Calculated properties

P21/c ZrO2(11-1) on P2/c ZnWO4(111) | r²SCAN+rVV10 | work of separation W$_{sep}$: 1.64 J/m² | shortest distance across the interface: 1.97 Å | interfacial dipole energy: -0.842 eV
D8m W$_{5}$Si$_{3}$ (101)/orthorhombic SiS$_{2}$ (100) interface | r²SCAN+rVV10 (remark: this method failed a lab check: work of separation) | work of separation W$_{sep}$: 0.924 J/m²
hexagonal V$_{2}$AlC (0001)/hexagonal GaS (0001) interface | r²SCAN+rVV10 (remark: this method failed a lab check: work of separation) | work of separation W$_{sep}$: 1.63 J/m²
cubic KZnF$_{3}$ (110)/orthorhombic ZrGeTe$_{4}$ (010) interface | r²SCAN+rVV10 | work of separation W$_{sep}$: 0.294 J/m² | shortest distance across the interface: 2.85 Å | interfacial dipole energy: 0.324 eV
orthorhombic Ba$_{2}$ZnAs$_{2}$ (010)/zircon-type YVO$_{4}$ (100) interface | r²SCAN+rVV10 | work of separation W$_{sep}$: 0.66 J/m² | shortest distance across the interface: 2.78 Å | interfacial dipole energy: -1.84 eV
trigonal Sb$_{2}$Te (0001)/cubic NbC (100) interface | r²SCAN+rVV10 | work of separation W$_{sep}$: 0.728 J/m² | shortest distance across the interface: 2.96 Å | Φ(film) − Φ(substrate): 0.858 eV
face-centered cubic Al (100)/monoclinic Al$_{2}$O$_{3}$ (100) interface | r²SCAN+rVV10 (remark: this method failed a lab check: work of separation) | work of separation W$_{sep}$: 0.347 J/m²
cubic LaZn (111)/cubic LaMg$_{2}$ (111) interface | r²SCAN+rVV10 | work of separation W$_{sep}$: 1.87 J/m² | shortest distance across the interface: 2.69 Å | Φ(film) − Φ(substrate): 0.273 eV
ε-Ni$_{3}$N (0001)/hexagonal NbAu$_{2}$ (10$\bar{1}$0) interface | r²SCAN+rVV10 | work of separation W$_{sep}$: 4.71 J/m² | shortest distance across the interface: 2.42 Å | Φ(film) − Φ(substrate): 1.10 eV
Pm-3m HfRu(111) on P63/mmc Hf2S(0001) | r²SCAN+rVV10 | work of separation W$_{sep}$: 4.80 J/m² | shortest distance across the interface: 2.49 Å | Φ(film) − Φ(substrate): -0.34 eV
cubic ScPdSb (100)/tetragonal BiOCl (001) interface | r²SCAN+rVV10 | work of separation W$_{sep}$: 0.489 J/m² | shortest distance across the interface: 2.54 Å | interfacial dipole energy: -0.658 eV
cubic BaO (100)/cubic SrTiO$_{3}$ (100) interface, coincidence cell 2 | r²SCAN+rVV10 | work of separation W$_{sep}$: 1.08 J/m² | shortest distance across the interface: 1.85 Å | interfacial dipole energy: -2.65 eV
I4mm BaSrTi2O6(100) [perovskite (110)] on Pm-3m Rb3AuO(110) | r²SCAN+rVV10 | work of separation W$_{sep}$: 0.44 J/m² | shortest distance across the interface: 2.84 Å | interfacial dipole energy: 2.55 eV
NiAl (110) on a Zr-terminated CaZrO$_{3}$ (010) substrate | r²SCAN+rVV10 (remark: this method failed a lab check: a work of adhesion's change between two substrates) | work of separation W$_{sep}$: 1.28 J/m² | work of adhesion (capped at twice the metal surface energy): 1.28 J/m² | Young's contact angle: 111 deg
NiAl(110) on VN(001) (rock salt structure) | r²SCAN+rVV10 | work of separation W$_{sep}$: 1.86 J/m² | work of adhesion (capped at twice the metal surface energy): 1.86 J/m² | Young's contact angle: 94 deg | interlayer distance at the interface: 2.23 Å
rock-salt NiO (100)/tetragonal NiF$_{2}$ (100) interface | r²SCAN+rVV10 | work of separation W$_{sep}$: 1.21 J/m² | shortest distance across the interface: 1.99 Å | interfacial dipole energy: -0.49 eV
cubic Mg$_{2}$Sn (111)/hexagonal WSe$_{2}$ (0001) interface | r²SCAN+rVV10 | work of separation W$_{sep}$: 0.365 J/m² | shortest distance across the interface: 2.88 Å | interfacial dipole energy: -0.390 eV
trigonal SiTe$_{2}$ (0001)/cubic Li$_{2}$Se (111) interface | r²SCAN+rVV10 (remark: this method failed a lab check: work of separation) | work of separation W$_{sep}$: 0.268 J/m²
tetragonal Si$_{3}$Ge (112) [diamond structure (110)]/cubic GaSb (110) interface | r²SCAN+rVV10 | work of separation W$_{sep}$: 1.50 J/m² | shortest distance across the interface: 2.37 Å
rock-salt NbN (100)/L12 VRh$_{3}$ (110) interface | r²SCAN+rVV10 | work of separation W$_{sep}$: 3.12 J/m² | shortest distance across the interface: 2.17 Å | Φ(film) − Φ(substrate): -1.34 eV
cubic CaSe (100)/hexagonal CaAgP (10$\bar{1}$0) interface | r²SCAN+rVV10 | work of separation W$_{sep}$: 0.930 J/m² | shortest distance across the interface: 2.78 Å | interfacial dipole energy: -0.878 eV
AgMg (110) on a LaScO$_{3}$ (100) substrate | r²SCAN+rVV10 (remark: this method failed a lab check: a work of adhesion's change between two substrates) | work of separation W$_{sep}$: 1.18 J/m² | work of adhesion (capped at twice the metal surface energy): 1.18 J/m² | Young's contact angle: 85 deg
trigonal SiTe$_{2}$ (0001)/fcc Cu (111) interface | r²SCAN+rVV10 | work of separation W$_{sep}$: 1.60 J/m² | shortest distance across the interface: 2.49 Å | Φ(film) − Φ(substrate): 0.151 eV
body-centered cubic Ta (110)/hexagonal Dy (10$\bar{1}$1) interface | r²SCAN+rVV10 | work of separation W$_{sep}$: 3.07 J/m² | shortest distance across the interface: 3.00 Å | Φ(film) − Φ(substrate): 1.67 eV